Calculated properties

Q: What does DFT (r2SCAN) give for FrK₂F₃ in #164?
A: The energy above hull is 30 meV/atom, the density is 4.50 g/cm³ and the formation energy with spin-orbit coupling is -2.844 eV/atom.

Task: estimate the r²SCAN shifted to the HSE06 gap result for RbGeB₃O₇ in #33.
Answer: onset of direct absorption at 1 per μm 7.32 eV, calculated onset above band gap 0.62 eV, onset of direct absorption at 10 per μm 7.97 eV, direct absorption at 589 nm 0.00 per μm and efficiency of an ideal solar cell 0.5 μm thick by direct absorption 0.0 %

Task: estimate the r²SCAN+rVV10 result for NaAu₂Sb₂ in #12.
Answer: calculated band gap with spin-orbit coupling 0.00 eV

Task: estimate the r²SCAN+rVV10 result for rock-salt PbPo (100).
Answer: surface semilocal electron affinity 4.08 eV and surface semilocal ionisation energy 4.53 eV

Task: estimate the r²SCAN shifted to the HSE06 gap result for ErCuS₂ in #62 (remark: 4f levels left out).
Answer: calculated onset above band gap 0.32 eV, onset of direct absorption at 10 per μm 3.36 eV, direct absorption at 589 nm 0.00 per μm and efficiency of an ideal solar cell 0.5 μm thick by direct absorption 4.5 %

Q: What does DFT (r2SCAN) give for Mn₂RhIr₉ in #123?
A: The plasma frequency is 4.69 eV, the rms Fermi velocity is 3.63 ×10⁵ m/s, the resistivity times mean free path is 8.97 ×10⁻¹⁶ Ω m², the lowest plasma frequency is 3.46 eV, the highest plasma frequency is 5.20 eV and the resistivity times mean free path along best axis is 7.52 ×10⁻¹⁶ Ω m².

Q: What does hybrid DFT (HSE06) give for FeF2·2H2O in C2/m?
A: The sizes of the largest moments within atomic spheres (Fe) is 3.49 μB.

Q: What does hybrid DFT (HSE06) give for AgBi₅Nb₄O₁₈ in #26?
A: The net moment is 0.0 μB/atom.

Q: What does hybrid DFT (HSE06) give for Ba5RhAu2O in Cmc21?
A: The calculated band gap is 0.0 eV.

Task: estimate the DFT (r2SCAN) result for Ag₂ScInO₄ in #164.
Answer: gap slope with pressure 12.7 meV/GPa, calculated gap slope with log volume -1.61 eV, calculated least direct gap slope with log volume -3.69 eV and hydrostatic bulk modulus 127 GPa

Task: estimate the DFT (r2SCAN) result for SrPbGeO₄ in #19.
Answer: rms displacement at 298 K (Sr, a) 0.088 Å, rms displacement at 298 K (Sr, b) 0.082 Å, rms displacement at 298 K (Sr, c) 0.090 Å, rms displacement at 298 K (Pb, a) 0.100 Å, rms displacement at 298 K (Pb, b) 0.097 Å and rms displacement at 298 K (Pb, c) 0.101 Å

Q: What does r²SCAN+U give for YMnTeO6 in C2/c?
A: The calculated band gap is 1.6 eV.

Q: What does r²SCAN+rVV10 give for Ba5P5I3 in C2/m?
A: The mean Bader basin volume (Ba) is 28.5 Å³, the mean Bader basin volume (P) is 31.2 Å³ and the mean Bader basin volume (I) is 52.3 Å³.

Task: estimate the r²SCAN+rVV10 result for LaTe2 in Pma2.
Answer: states at Fermi level with spin-orbit coupling 0.10 per eV per atom

Task: estimate the r²SCAN+rVV10 with HSE06 band edges result for a Sc₂O₃(100)/Si₂CN₄(100) junction.
Answer: valence offset (film less substrate) -0.91 eV and conduction offset (film less substrate) -1.00 eV

Task: estimate the r²SCAN+rVV10 result for La₄N₂Te₃ in #12.
Answer: mean on site force constant (La) 142 N/m, mean on site force constant (N) 139 N/m and mean on site force constant (Te) 72 N/m